Formula  Theory  Remark  Result
AlGaSb (Al fraction 0.75)–AlGaSb (Al fraction 0.5625) heterointerface grown on GaSb(001)  HSE06 with spin–orbit coupling  -  electron barrier from the first layer into the second -0.036 eV; hole barrier from the first layer into the second -0.082 eV; calculated first layer's gap 1.350 eV; calculated second layer's gap 1.232 eV
β-(Al0.125Ga0.875)2O3–β-AlGaO3 heterointerface grown on β-(Al0.125Ga0.875)2O3(001)  a dielectric-dependent hybrid with spin–orbit coupling  -  electron barrier from the first layer into the second 0.732 eV; calculated first layer's gap 5.297 eV; calculated second layer's gap 6.114 eV
AlAs/InP on AlAs0.75Sb0.25(001)  HSE06 with spin–orbit coupling  -  electron barrier from the first layer into the second -0.313 eV; hole barrier from the first layer into the second -0.0720 eV; calculated first layer's gap 1.79 eV; calculated second layer's gap 1.41 eV
InSb–InAlSb (In fraction 0.875) heterointerface grown on In0.875Al0.125Sb(001)  HSE06 with spin–orbit coupling  -  electron barrier from the first layer into the second 0.133 eV; hole barrier from the first layer into the second 0.0723 eV; calculated first layer's gap 0.0995 eV; calculated second layer's gap 0.305 eV
AlAs0.5625P0.4375/In0.0625Al0.5625Ga0.375As0.75P0.25 on GaP0.9375Sb0.0625(001)  HSE06 with spin–orbit coupling  -  electron barrier from the first layer into the second 0.253 eV; hole barrier from the first layer into the second -0.412 eV; calculated first layer's gap 1.877 eV; calculated second layer's gap 1.717 eV
β-(Al0.125Ga0.875)2O3–β-(Al0.375Ga0.625)2O3 heterointerface grown on β-Al0.5In0.25Ga1.25O3(−201)  a dielectric-dependent hybrid with spin–orbit coupling  -  electron barrier from the first layer into the second 0.398 eV; calculated first layer's gap 5.140 eV; calculated second layer's gap 5.618 eV
InAlAs (In fraction 0.125)–AlAsSb (Sb fraction 0.375) heterointerface grown on In0.875Al0.125P(001)  HSE06 with spin–orbit coupling  -  electron barrier from the first layer into the second 0.130 eV; hole barrier from the first layer into the second -0.341 eV; calculated first layer's gap 1.769 eV; calculated second layer's gap 1.558 eV
BaHf0.5Ti0.5O3–La0.5Y0.5ScO3 heterointerface grown on BaHf0.5Ti0.5O3(001)  a dielectric-dependent hybrid with spin–orbit coupling  this method failed a lab check: barrier for electrons  electron barrier from the first layer into the second 1.944 eV
In0.5Al0.125Ga0.375P–AlAs heterointerface grown on AlAs(001)  HSE06 with spin–orbit coupling  -  electron barrier from the first layer into the second -0.062 eV; hole barrier from the first layer into the second -0.012 eV; calculated first layer's gap 2.067 eV; calculated second layer's gap 1.992 eV
LaAl0.5Y0.5O3–La0.5Bi0.5ScO3 heterointerface grown on LaInO3(001)  a dielectric-dependent hybrid with spin–orbit coupling  this method failed a lab check: barrier for electrons  electron barrier from the first layer into the second -2.008 eV
AlAsSb (Sb fraction 0.125)–GaAs heterointerface grown on GaAs(001)  HSE06 with spin–orbit coupling  -  electron barrier from the first layer into the second -0.031 eV; hole barrier from the first layer into the second -0.289 eV; calculated first layer's gap 1.624 eV; calculated second layer's gap 1.304 eV
InAs0.8125Sb0.1875/AlSb on GaSb(110)  HSE06 with spin–orbit coupling  -  electron barrier from the first layer into the second 1.314 eV; hole barrier from the first layer into the second -0.010 eV; calculated first layer's gap 0.129 eV; calculated second layer's gap 1.433 eV
KNbO3–KTa0.75Nb0.25O3 heterointerface grown on K0.5Ag0.5NbO3(001)  a dielectric-dependent hybrid with spin–orbit coupling  this method failed a lab check: barrier for electrons  electron barrier from the first layer into the second 0.408 eV
In0.5Al0.3125Ga0.1875As–InP heterointerface grown on InP(001)  HSE06 with spin–orbit coupling  -  electron barrier from the first layer into the second -0.007 eV; hole barrier from the first layer into the second 0.277 eV; calculated first layer's gap 1.114 eV; calculated second layer's gap 1.384 eV
β-Al0.5In0.25Ga1.25O3/β-AlIn0.5Ga0.5O3 on β-AlIn0.5Ga0.5O3(010)  a dielectric-dependent hybrid with spin–orbit coupling  -  electron barrier from the first layer into the second -0.141 eV; calculated first layer's gap 5.10 eV; calculated second layer's gap 5.14 eV
β-Al0.75In0.25GaO3–β-Ga2O3 heterointerface grown on β-AlGaO3(010)  a dielectric-dependent hybrid with spin–orbit coupling  -  electron barrier from the first layer into the second -0.515 eV; calculated first layer's gap 5.66 eV; calculated second layer's gap 5.23 eV
Hg0.3125Zn0.6875S0.5Te0.5–HgCdS (Hg fraction 0.0625) heterointerface grown on InP(001)  HSE06 with spin–orbit coupling  -  electron barrier from the first layer into the second -0.309 eV; hole barrier from the first layer into the second 0.974 eV; calculated first layer's gap 1.297 eV; calculated second layer's gap 1.961 eV
InAs/In0.375Al0.4375Ga0.1875Sb on InAs(001)  HSE06 with spin–orbit coupling  -  electron barrier from the first layer into the second 1.264 eV; hole barrier from the first layer into the second -0.584 eV; calculated first layer's gap 0.300 eV; calculated second layer's gap 0.980 eV
InAlAs (In fraction 0.25)–AlAsP (P fraction 0.75) heterointerface grown on GaAs(001)  HSE06 with spin–orbit coupling  -  electron barrier from the first layer into the second -0.414 eV; hole barrier from the first layer into the second 0.493 eV; calculated first layer's gap 1.791 eV; calculated second layer's gap 1.870 eV
AlGaAs (Al fraction 0.4375)–In0.25Al0.5625Ga0.1875As heterointerface grown on GaAs(001)  HSE06 with spin–orbit coupling  -  electron barrier from the first layer into the second -0.111 eV; hole barrier from the first layer into the second -0.026 eV; calculated first layer's gap 1.916 eV; calculated second layer's gap 1.779 eV
GaAs–GaAsP (P fraction 0.8125) heterointerface grown on GaAs(001)  HSE06 with spin–orbit coupling  -  electron barrier from the first layer into the second 0.115 eV; hole barrier from the first layer into the second 0.214 eV; calculated first layer's gap 1.304 eV; calculated second layer's gap 1.633 eV